* CsMg2(BF4)5 (space group C2/m, #12): r2SCAN meta-GGA mass per unit volume 2.83 g/cm3, formation energy ΔE_cp relative to the most competing phases 6 meV per atom, cohesive energy per atom 5.16 eV/atom